AMSET without the carriers' screening of phonons (r2SCAN's bands fitted to HSE06's, with spin-orbit coupling) gives Sn2Se3 in Pnma, no. 62 (temperature: 600, bands: hse06, carriers: electrons, doping: 19) a Seebeck coefficient calculated with AMSET at 600 K and an electron concentration of 10¹⁹ cm⁻³ of -424 μV K⁻¹, a peak n-type thermoelectric power factor S²σ at 600 K from AMSET of 18.7 μW/(cm K²), a peak n-type thermoelectric power factor S²σ at 600 K along the most favorable axis, from AMSET of 23.8 μW/(cm K²), an n-type power factor anisotropy at 600 K (AMSET, best-axis peak over worst-axis value at the same doping) of 2.3 and a peak n-type ZT at 600 K with an assumed lattice thermal conductivity of 0.75.